CuZn2 (space group Cmcm) | r2SCAN | 11 component of the elastic stiffness tensor in Voigt notation: 164 GPa | 12 component of the elastic stiffness tensor in Voigt notation: 105 GPa | 13 component of the elastic stiffness tensor in Voigt notation: 82.7 GPa | 22 component of the elastic stiffness tensor in Voigt notation: 176 GPa | 23 component of the elastic stiffness tensor in Voigt notation: 77.0 GPa | 33 component of the elastic stiffness tensor in Voigt notation: 220 GPa
TiCo2Pt (space group P4/mmm) | r2SCAN | Co quadrupolar coupling constant C_Q (absolute value): 53.5 MHz | highest NQR transition frequency for Co: 11.5 MHz
tetragonal AlB2N2P (space group I-4m2), (100)-oriented surface, 4.5 Å thick | PBEsol | electron work function: 4.9 eV
tetragonal Al2CS (space group P-4m2), vacancy on the S sublattice (V(S)) | HSE06 (remark: further charges may be stable) | charge-state transition level (2+/+) referenced to the VBM: 0.83 eV | charge-state transition level (2+/+) under the CBM: 0.35 eV